Simulation summary

formula, symmetry, functional, result
manganese chromium selenide (MnCr₂Se₄), No. 2, DFT (LDA), magnetic moment 0.00 μB/formula unit
intermetallic VPd₅Au₆, No. 65, DFT-r2SCAN, total moment μ_tot 0.00 μB per formula unit
AgRuO4F, C2/m, DFT-r2SCAN, total spin moment 0.00 μB/formula unit
cubic perovskite potassium nickel trifluoride, -, PBE+U, total magnetic moment 0.00 μB/formula unit
rubidium cerium protactinium sulfide (Rb₄Ce₃PaS₈), No. 166, r2SCAN+rVV10, net moment per formula unit 4.99 μB
Mo₃VS₃Se₅, No. 156, DFT (LDA), total spin moment 0.41 μB/formula unit
Cu₂FeSnSe₄ (CFTSe), No. 42, PW91, magnetic moment 0.00 μB per formula unit
potassium silver selenide (KAgSe₂), No. 47, r2SCAN+rVV10, magnetic moment 0.00 μB/formula unit